When CaMgO2 in Pmmn (under biaxial strain of +2.4% in the (001) plane) is calculated with BLYP, the average volume per atom is 12.6 Å^3/atom.

We ran DFT (r2SCAN) on Rb2ZnSn in Cmcm and found that its avg. Bader charge (Rb) is 0.71 e, its avg. Bader charge (Zn) is -0.28 e and its avg. Bader charge (Sn) is -1.14 e.

When Se vacancy in Ca2SiSe4 in Pnma (site 8d at 0.17 0.54 0.26) is calculated with r2SCAN+rVV10 with HSE06 band edges (remark: further charges may be stable), the number of unpaired electrons in the +2 charge state is 0.00, the number of unpaired electrons in the +1 charge state is 1 and the number of unpaired electrons in the 0 charge state is 0.00.

We ran DFT-PBEsol on K2MnCl4Br2 in I4/mmm (ε = +2.4% along [001], all other strain components zero) and found that its computed energy band gap is 0.76 eV.

We ran DFT (r2SCAN) on scheelite-type ZrGeO4 and found that its position of the strongest infrared absorption band is 686 cm-1, its intensity of the strongest IR band is 1595 km/mol, its total IR intensity is 5671 km/mol and its highest longitudinal-optic (LO) polar mode frequency is 832 cm-1.

We ran DFT (r2SCAN) on johachidolite CaAlB3O7 (T = 300 K) and found that its cubic force at classical thermal amplitudes (% of harmonic) is 10, its four-phonon scattering as a percentage of all scattering of heat-carrying phonons is 11 and its percentage of lattice thermal conductivity from wave-like tunnelling is 7.

When conduction electrons in Na3MoO3N in Pmn21 is calculated with r2SCAN + spin-orbit coupling, the S (600 K, doping 1e+18 cm⁻³) is -783 uV/K, the S (600 K, doping 1e+19 cm⁻³) is -585 uV/K, the S (600 K, doping 1e+20 cm⁻³) is -388 uV/K and the S (600 K, doping 1e+21 cm⁻³) is -197 uV/K.

When ordered In0.5Ga0.5N in Pmc21 is calculated with MPB, on r2SCAN with the gap of HSE06, the smallest centre-to-centre separation of a waveguide pair at λ = 1550 nm is 1668 nm.

When F on O's site in Ba4Sn3O10 in I4/mmm (site 4e at 0 0 0.21) is calculated with hybrid DFT (HSE06), the E(+/0) - E_VBM is 3.11 eV and the E_CBM - E(+/0) is 0.01 eV.

We ran optB86b-vdW on PrFe4P12 in Im-3 (remark: 4f moments left out) and found that its local spin moment on Fe is 0.00 μB.

When a F-43m AlAs(110)/P31c Si3N4(10-10) stack is calculated with r2SCAN+rVV10, the work of separation W_sep is 1.68 J/m2, the smallest cross-interface atomic separation is 1.91 Å and the potential step due to the interface dipole is 1.60 eV.

When ScAlPAs in I41md is calculated with MS2 (remark: doubtful: it includes the strain energy of another functional's geometry), the ΔH_f is -0.84 eV atom⁻¹.